1. Ba(O2)5 (P4/mmm): r2SCAN+rVV10 average net Bader charge per Ba atom 1.72 e, average net Bader charge per O atom -0.17 e
2. Ni15GeSi4 (P4/mmm): DFT-r2SCAN average net Bader charge per Ni atom -0.14 e, average net Bader charge per Ge atom 0.23 e, average net Bader charge per Si atom 0.46 e
3. LaAt4 (P-1): r2SCAN+rVV10 average net Bader charge per La atom 1.76 e, average net Bader charge per At atom -0.44 e
4. MnSbSe2Cl (C2/m): r2SCAN+rVV10 average net Bader charge per Mn atom 1.27 e, average net Bader charge per Sb atom 1.08 e, average net Bader charge per Se atom -0.80 e, average net Bader charge per Cl atom -0.74 e